Simulation summary

r2SCAN+rVV10 with HSE06 band edges run on OsSi(110)/SrGa4O7(001) finished: valence band offset Ev(OsSi) − Ev(SrGa4O7) = 2.74 eV, conduction band offset Ec(OsSi) − Ec(SrGa4O7) = -0.842 eV
MACE-MPA-0 (machine-learned potential) run on AgInAu (space group R-3m, no. 166) finished: lowest q = 0 optical phonon frequency ν_opt (minus sign if imaginary) = 18.14 1/cm
r2SCAN with spin–orbit coupling run on C2S7Cl6 (space group P-1, no. 2) finished: r2SCAN band gap with spin-orbit coupling = 3.02 eV
r2SCAN+rVV10 shifted to the HSE06 gap run on Bi3PSe3 (space group P2_1/m, no. 11) finished: refractive index for 589 nm light polarised parallel to the b-axis = 5.34, n (λ = 589 nm, E at 9° to a) = 5.66, refractive index at 589 nm nearly normal to the ab plane = 5.04
r2SCAN+U run on Fe4CaRaO8 (space group P-31m, no. 162) finished: average volume per atom = 14.2 Å3/atom
r2SCAN run on PdNiMg2 (space group P4/mmm, no. 123) finished: magnetization = 0.066 T, spin polarisation at the Fermi level = 11 %
r2SCAN+rVV10 run on AlCa3Na3As4 (space group P6_3mc, no. 186) finished: energy above the convex hull = 0.0 meV/atom, atomization energy per atom = 3.41 eV per atom, calculated density = 3.15 g/cm³
r2SCAN+rVV10 run on In5Y3S12 (space group P2_1/m, no. 11) finished: calculated density = 4.57 g/cm³, energy relative to the most stable decomposition products = 5 meV/atom, atomization energy per atom = 4.55 eV per atom
r2SCAN run on BiAlScLiO6 (space group R3, no. 146) finished: calculated density = 5.815 g/cm³, average nearest-neighbor distance = 1.971 Å, cell length a = 5.239 Å, unit cell dimension c = 13.84 Å, average distance between Sc and its 6 nearest neighbours = 2.126 Å, average distance between Al and its 6 nearest neighbours = 1.938 Å
r2SCAN+rVV10 run on SnMn2Se4 (space group Pnma, no. 62) finished: B/G ratio = 2.30, longitudinal sound velocity vL = 3.92 km/s, shear sound velocity = 2.06 km/s, Debye-averaged speed of sound = 2.30 km/s, characteristic Debye temperature Θ = 236 K, κL,min = 0.53 W/m-K
r2SCAN run on Y2CrAuC (space group P4/mmm) finished: volume-normalized absorption cross section of a small nanosphere in water (400–700 nm) = 20 μm²/μm³, volume-normalized absorption cross section of a small nanosphere in water (700–1350 nm) = 7.1 μm²/μm³
HSE06 run on CeNa2Br6 (space group R-3, no. 148) finished: computed direct band gap = 2.72 eV, computed electronic band gap Eg with SOC included = 2.46 eV, computed smallest direct gap including spin–orbit coupling (SOC) = 2.55 eV
r2SCAN run on Sn3AlY4 (space group Pmm2, no. 25) finished: DOS at EF with SOC = 0.57 per eV per atom
MVS run on Hg4Se3S (space group Pm) (remark: doubtful: the cells may differ in a second way, such as a distortion that only some of them made, so their differences needn't come from the stated change) finished: reflectivity at 589 nm = 24.22 %
r2SCAN+rVV10 run on TiGaBa2Se5 (space group Cmc2_1, no. 36) finished: band center ε_3d − E_VBM of occupied Ti states = -2.01 eV, Se 4p PDOS per atom integrated over occupied states = 4.9, band center ε_4p − E_VBM of occupied Se states = -2.90 eV
r2SCAN run on BaSiO3 (space group P-1, no. 2) finished: B/G ratio = 2.65, longitudinal sound velocity vL = 4.77 km/s, shear sound velocity = 2.39 km/s, Debye-averaged speed of sound = 2.68 km/s, characteristic Debye temperature Θ = 315 K, κL,min = 0.83 W/m-K